Calculated properties

L12 PtNi3 (space group Pm-3m); HISS; total spin moment: 2.81 μB per formula unit
cubic Os2BeSi (space group Fm-3m); r2SCAN meta-GGA; total spin moment: 0.00 μB per formula unit
cubic Mn2GeS4 (space group Fd-3m); r2SCAN meta-GGA; total spin moment: 0.00 μB per formula unit
monoclinic AgLa2CoO6 (space group P21/c); DFT (PBE); total spin moment: 2.0 μB per formula unit
monoclinic PbLa2CuO6 (space group P21/c); r2SCAN meta-GGA; total spin moment: 1.0 μB per formula unit
rhombohedral CuMnSe2 (space group R-3m); DFT (PBE) (remark: another spin order may be lower); total spin moment: 4.01 μB per formula unit
hexagonal Li2Zr3N4 (space group P63mc); r2SCAN meta-GGA; total spin moment: 0.00 μB per formula unit
FeCr2S2Se2 (space group C2/m); vdW-DF-C09 (remark: another spin order may be lower); total spin moment: 2.04 μB per formula unit
rhombohedral Ba2MnB2O6 (space group R-3m); HSE06 hybrid DFT (remark: not the ground state); total spin moment: 5.00 μB per formula unit
monoclinic Ge2VI6 (space group C2/m); r²SCAN+U+rVV10; total spin moment: 3.00 μB per formula unit
monoclinic Y2NiPdO6 (space group C2/m); r²SCAN+U; total spin moment: 0.00 μB per formula unit
CdGe5Te6 (space group P3m1); r²SCAN+D4; total spin moment: 0.00 μB per formula unit
YMoO3 (space group Pnma); DFT (PBEsol) (remark: not the ground state); total spin moment: 0.73 μB per formula unit
orthorhombic Ac2PuO6 (space group Pnnm); r²SCAN+U; total spin moment: 2.00 μB per formula unit
Ti6IrZn (space group Pm-3); r2SCAN meta-GGA; total spin moment: 3.7 μB per formula unit
cubic Hf2TcIr (space group Fm-3m); r2SCAN meta-GGA; total spin moment: 0.00 μB per formula unit